First-principles data

r2SCAN+rVV10 gives Cs2NpS2Cl2 (I4/mmm) an energy above the convex hull of 53 meV/atom, an atomization energy per atom of 4.26 eV atom⁻¹, a density ρ of 4.41 g/cc and a SOC-corrected formation energy of -2.075 eV atom⁻¹.
GGA-PBEsol gives HfNb3P4 (Pm-3m) a bulk modulus B_0 of 175 GPa.
r2SCAN with HSE06 band edges predicts that a H_{i} center in MgAl2SiN4 (I-42m) has an E(+1/−1) - E_VBM of 3.25 eV and an E_CBM - E(+1/−1) of 1.24 eV.
PBEsol with spin–orbit coupling gives Sr7Bi3O2 (I4/mmm) a phonon energy at 50% accumulation of the 77 K electrical resistivity of 8.3 meV.
r²SCAN gives Sr4Sn3O10 (I4/mmm) an energy above the convex hull of 20 meV/atom, an atomization energy per atom of 5.20 eV atom⁻¹, a density ρ of 6.06 g/cc and a SOC-corrected formation energy of -2.524 eV atom⁻¹.
r2SCAN+D3(BJ)+SOC predicts that TaTiSi4 (F222) (periodic 1/1 multilayer) has an electronic DOS in a window of about ±0.4 eV centered on the Fermi energy of 0.260 states/eV per atom.
r2SCAN+rVV10 with HSE06 band edges predicts that orthorhombic GeS(100) contacted by rhombohedral Sb(0001) (remark: this method failed a lab check: a barrier's change between two metals on one substrate) has a φ_Bn of 0.81 eV and a φ_Bp of 0.87 eV.
r2SCAN shifted to the HSE06 gap with spin–orbit coupling predicts that Cs2Rb2PuO6 (C2/m) has a n(589 nm) at 6° from the a axis of 1.87, a 589 nm index of refraction with vibration direction nearly normal to (001) of 1.90 and a n (E ∥ b, λ = 589 nm) of 1.92.
r²SCAN gives RhNiPt2Al4 (Imm2) (-1.6% uniaxial strain along [010]) an electronic DOS in a window of about ±0.4 eV centered on the Fermi energy of 0.406 states/eV per atom.
PBEsol+DMFT gives a Mo_{V} center (site 1 of 2) in ordered Ta0.5Nb0.5VO3 (R3) (on 1 of 8 sublattice sites) a highest long-lived on-site d-electron moment in the paramagnetic (PM) phase of 2.595 μ_B and a highest instantaneous on-site magnetic moment of the d electrons of 2.778 μ_B.
GGA-PBEsol gives Pb4CdS5 (R-3m) (remark: doubtful) a conduction-band effective mass of 0.24 m_e.
r²SCAN gives cubic perovskite potassium manganese chloride (pressure: 1 GPa) a volume per atom of 24.3 Å3/atom.
r²SCAN gives MoCr2MnAl2 (P4mm) a ⟨μ_spin(Mn)⟩ including induced moments of 1.68 μ_B.
r²SCAN gives Sr2ZnGa3Al4 (P-4m2) a N_4d(E_F) of Sr in states/(eV·Sr atom) of 0.22, a N_3d(E_F) of Zn in states/(eV·Zn atom) of 0.009, a N_4s(E_F) of Ga in states/(eV·Ga atom) of 0.027, a N_4p(E_F) of Ga in states/(eV·Ga atom) of 0.20 and a N_3p(E_F) of Al in states/(eV·Al atom) of 0.17.
r²SCAN gives Na2HgPb (Cmcm) a mean Bader basin volume V_Bader of Na of 11.6 Å³, a mean Bader basin volume V_Bader of Hg of 38.9 Å³ and a mean Bader basin volume V_Bader of Pb of 53.0 Å³.
r2SCAN+rVV10 gives Pnma NiSi(111) on I4/mmm KAgO(110) a shortest film–substrate distance of 1.83 angstrom and an interface dipole potential step ΔV of 2.70 eV.
r2SCAN+rVV10 gives C17H20F2N4O3S (P1) an energy spacing of the two uppermost valence bands of 0.63 eV.
r2SCAN+rVV10 predicts that TmBi2O4I (P4/mmm) has a density ρ of 9.05 g/cc and a signed distance to the hull of all other phases (positive above) of -51 meV/atom.
r²SCAN gives Ta3Ga7 (C2/m) a free-carrier plasma frequency of 3.19 eV, an rms band velocity at the Fermi level of 4.43 ×10⁵ m/s, a ρλ of 23.7 ×10⁻¹⁶ Ω m², a smallest principal plasma frequency of 2.85 eV, a ħω_p (max) of 3.62 eV and a product of resistivity and electron mean free path along the most favourable axis of 19.7 ×10⁻¹⁶ Ω m².
r²SCAN predicts that YCu2Au4 (I4/mmm) has an ε_2^inter(0.5 eV) of 90, an ε_2^inter(0.75 eV) of 45, an ε_2^inter(1 eV) of 41, an ε_2^inter(1.25 eV) of 37, an ε_2^inter(1.5 eV) of 21 and an ε_2^inter(2 eV) of 14.
vdW-DF-cx gives a thin (10-10)-oriented layer of ScPtSn (thickness t ≈ 8 Å) an electronic DOS in a window of about ±0.2 eV centered on the Fermi energy of 0.853 states/eV per atom.
r²SCAN gives Ag5BiTe6 (C2/m) an a-axis lattice constant of 7.310 angstrom, a unit-cell parameter b of 12.59 angstrom and a lattice parameter c of 7.328 angstrom.
GGA-PBEsol predicts that Li2CdSb (Fm-3m) has an electronic DOS in a window of about ±0.2 eV centered on the Fermi energy of 0.268 states/eV per atom.
r²SCAN gives Sc3RhO6 (R-3) an E_form of -3.11 eV atom⁻¹.